First-principles data

We ran r²SCAN on Li2AgTcF8 (Cmmm, No. 65) and found that its field gradient Vzz (Li) is -0.07 ×10²¹ V/m², its field gradient's asymmetry (Li) is 0.25, its quadrupole coupling size (Li) is 0.067 MHz, its highest NQR line (Li) is 0.034 MHz, its field gradient Vzz (Ag) is 10.4 ×10²¹ V/m² and its field gradient's asymmetry (Ag) is 0.34.
We ran r²SCAN on AcMnIO6 (P312) and found that its Curie Weiss temperature is -18 K.
When Mn4Pd4Ge (I4/mmm, No. 139) (in the Ag4Pd4Ge lattice) is calculated with r2SCAN+rVV10, the magnetic moment is 1.9 μB per atom.
When LaBi2O4Se (P4/mmm, No. 123) is calculated with r²SCAN, the colour CIELAB (L*) is 48, the colour CIELAB (a*) is -3, the colour CIELAB (b*) is -5 and the colour CIELAB (C*) is 6.
We ran r²SCAN on BaSr2Mg3 (P4/mmm, No. 123) and found that its absorption of a small sphere in water (400 to 700 nm) is 32 μm²/μm³ and its absorption of a small sphere in water (700 to 1350 nm) is 10 μm²/μm³.
We ran r2SCAN with HSE06 band edges on Si substituting for Al in ordered Ga0.5Al0.5N (Pmc21, No. 26) (at the defect's most favorable μ limit) and found that its formation energy with Fermi level in mid gap is -0.37 eV.
When ScPtIn (Pnma, No. 62) is calculated with r²SCAN, the mean Bader basin volume (Sc) is 11.6 Å³, the mean Bader basin volume (Pt) is 27.9 Å³ and the mean Bader basin volume (In) is 19.7 Å³.
We ran r²SCAN on Fe2TiAl (P4/mmm) and found that its nearest neighbours (Fe–Al) is 2.54 Å and its nearest neighbours (Fe–Ti) is 2.62 Å.